DFT results

Within r2SCAN with spin–orbit coupling, conduction electrons in Zn3Sb4O6F6 (space group I-43m) is found to have a S at carrier concentration 1e+18 cm⁻³ and T = 900 K of -628 μV/K, a S at carrier concentration 1e+19 cm⁻³ and T = 900 K of -430 μV/K, a S at carrier concentration 1e+20 cm⁻³ and T = 900 K of -238 μV/K and a S at carrier concentration 1e+21 cm⁻³ and T = 900 K of -83 μV/K.

Rh5Sn (space group Cmmm) was studied in r²SCAN, where its bulk elastic modulus equals 240 GPa.

Y3Ni4Sn4 (space group Immm) was studied in r²SCAN, where its N(EF) with SOC equals 0.66 per eV per atom.

Hf2ZrScNb4 (space group Cmm2) (1/1 SL) was studied in r²SCAN, where its calculated band gap equals 0.0 eV.

Within r²SCAN, TlMgF3 (space group P6_3/mmc) is found to have an atomic volume of 14 Å3/atom.

Within r²SCAN, YHfCo2 (space group P4/mmm) is found to have an average net Bader charge per Y atom of 1.44 e, an average net Bader charge per Hf atom of 1.36 e and an average net Bader charge per Co atom of -1.40 e.

Within r2SCAN with spin–orbit coupling, CrOF (space group Cmcm) is found to have a magnetization due to electron spin of 0.93 T.

Within r2SCAN+rVV10, against HSE06's band edges, Sn on Bi's site in Ba3ScBi3 (space group Cmce) is found to have an acceptor charge transition level referenced to the VBM of 0.34 eV and a depth of the defect's deepest level from the nearer band edge of 0.34 eV.

Within r2SCAN+rVV10, ZnSb2F8 (space group C2/m) (remark: elastically unstable) is found to have a second-order elastic constant C44 of 15.9 GPa, a second-order elastic constant C55 of 30.6 GPa, a second-order elastic constant C66 of 7.3 GPa, a second-order elastic constant C15 of 0.6 GPa, a second-order elastic constant C25 of 18.4 GPa and a second-order elastic constant C35 of 8.6 GPa.

Within r²SCAN, Ba2GaSe3 (space group P2_1/c) is found to have a mass per unit volume of 4.63 g/cm3, an energy above the lowest-energy combination of other phases of 37 meV atom⁻¹ and an E_coh per atom of 4.21 eV atom⁻¹.

Within MACE-MPA-0 (machine-learned potential), Ca4IrRh3Ag2 (space group Cm) is found to have a bulk elastic modulus of 67 GPa.

K2BeF4 (space group Pnma) was studied in r²SCAN, where its electron effective mass along b equals 0.56 m0, its electron effective mass along c equals 0.56 m0 and its electron effective mass along [100] equals 0.59 m0.

Within r²SCAN, YMg3Co (space group P2_1/m) is found to have an yttrium 4d density of states at the Fermi energy per eV per yttrium atom of 0.73 and a cobalt 3d density of states at the Fermi energy per eV per cobalt atom of 0.93.

LiMg2GaTe4 (space group I-42m) was studied in r²SCAN, where its shear modulus equals 14 GPa and its Young modulus equals 36 GPa.

Within r2SCAN+U shifted to the HSE06 gap, RbRaUO4 (space group I4mm) is found to have a refractive index perpendicular to the c axis at 589 nm of 1.91 and a c-axis refractive index at 589 nm of 1.98.

Within HSE, the complex formed by Ga on the Al site and Sc on the Al site (GaAl–ScAl) in AlN is found to have an association energy (Ga_Al^{0} + Sc_Al^{0} ⇌ (Ga_Al–Sc_Al)^{0}, > 0 is attractive) of -0.01 eV.

Within r2SCAN+rVV10, P63/mmc AuSn(10-11) on P63mc CdS(10-10) (remark: this method failed a lab check: work of separation) is found to have a W_sep of 0.95 J/m².

ordered Li3Sb0.5As0.5 (space group I4_1/amd) was studied in r²SCAN, where its magnetic moment per atom equals 0.0 μB/atom.

Pt2Cu3Zn (space group P2_1/m) was studied in r²SCAN, where its average net Bader charge per Pt atom equals -0.65 e, its average net Bader charge per Cu atom equals 0.25 e and its average net Bader charge per Zn atom equals 0.56 e.

A neutral In vacancy in InBPAs (space group Pmm2) (32-atom cell, from the pure elements) was studied in GGA-PBEsol, where its ΔEf equals -0.3 eV.

Within SevenNet-l3i5 (machine-learned potential), CaS3 (space group Aea2) (remark: doubtful: it relaxed to a cell whose proportions differ from the given one's by over 8%) is found to have a formation energy of -1.0 eV atom⁻¹.

Na2Ba6Mn2Ta2O17 (space group P-3m1) was studied in r2SCAN+U, where its Na-site Vzz equals -0.41 ×10²¹ V/m², its EFG asymmetry parameter η at the Na site equals 0.00, its magnitude of CQ(Na) equals 1.03 MHz, its highest pure quadrupole resonance frequency of sodium equals 0.513 MHz, its Mn-site Vzz equals 0.112 ×10²¹ V/m² and its EFG asymmetry parameter η at the Mn site equals 0.00.

Within PET-MAD-S 1.6 (machine-learned potential), Mg3Cu2Zn2P4 (space group P-3m1) (-2.4% [11-20] uniaxial strain) is found to have a total energy per atom referenced to zero strain of 3.772 meV atom⁻¹ and a uniaxial stress (+ tensile, − compressive) of -3.123 GPa.

Sr/Ti site exchange in SrTiO3 (space group P4mm) (charge: 0) was studied in r²SCAN (remark: ends as another defect, in which an exchanged atom lies far from the site that it was given), where its energy cost of swapping two nearby atoms equals 6.16 eV.